DFT results

Task: estimate the GFN1-xTB (tight binding) result for Ga2AlBAs4 in No. 111.
Answer: bulk modulus 72 GPa

Q: What does PET-OMat-S (machine-learned potential) give for Ba2Zn3Sn in No. 25?
A: The bulk modulus is 29 GPa.

Task: estimate the r2SCAN result for Tl3Ga9O2S13 in No. 174.
Answer: bulk modulus 39 GPa

Q: What does r²SCAN+rVV10 give for PtHfS4 in No. 166?
A: The bulk modulus is 43 GPa.

Task: estimate the PET-MAD-S 1.6 (machine-learned potential) result for TaRh7 in Fm-3m.
Answer: bulk modulus 248 GPa

Task: estimate the PBEsol result for KIrO2 in No. 194.
Answer: bulk modulus 130 GPa

Task: estimate the r2SCAN result for Zr2WMo3 in R-3m.
Answer: bulk modulus 203 GPa

Q: What does r2SCAN give for CaPtGe in P213?
A: The bulk modulus is 82 GPa.

Task: estimate the revPBE result for wurtzite BeO in No. 186.
Answer: bulk modulus 200 GPa
In the lab, it shows a bulk modulus of 220 GPa (room temperature or extrapolated to static limit).

Task: estimate the r²SCAN+rVV10 result for In5Se6 in No. 12.
Answer: bulk modulus 51 GPa

Task: estimate the r2SCAN result for gallogermanate bromide sodalite (Na4Ga3Ge3O12Br).
Answer: bulk modulus 57 GPa

Task: estimate the r²SCAN+rVV10 result for Ca[B(OH)4]2·2H2O in No. 13.
Answer: bulk modulus 39 GPa

Task: estimate the r²SCAN+U result for K2Mn7Fe4O20(OH)2 in C2/m.
Answer: bulk modulus 138 GPa

Task: estimate the LAK result for L12 Zr3Al.
Answer: bulk modulus 92 GPa

Q: What does r2SCAN give for TmAgGe in P-62m?
A: The bulk modulus is 96 GPa.

Task: estimate the r²SCAN+rVV10 result for Cd5TeS4 in No. 119.
Answer: bulk modulus 58 GPa

Q: What does r2SCAN give for LiY2Ti2O5S2 in Immm?
A: The bulk modulus is 137 GPa.

Task: estimate the r2SCAN result for YTaGe in No. 129.
Answer: bulk modulus 112 GPa

Q: What does r2SCAN give for Ca3SnS4 in P4/mmm?
A: The bulk modulus is 60 GPa.

Q: What does r2SCAN give for La3Ni2N3 in I4/mmm?
A: The bulk modulus is 122 GPa.

Task: estimate the r2SCAN result for Gd2Zn(SO4)2(TeO3)2 in No. 2.
Answer: bulk modulus 49 GPa

Task: estimate the PBEsol result for V5Ga3 in No. 119.
Answer: bulk modulus 173 GPa

Task: estimate the r2SCAN result for Ti8C4N3 in No. 12.
Answer: bulk modulus 250 GPa

Q: What does r2SCAN give for Ca2(O2)F2 in No. 12?
A: The bulk modulus is 92 GPa.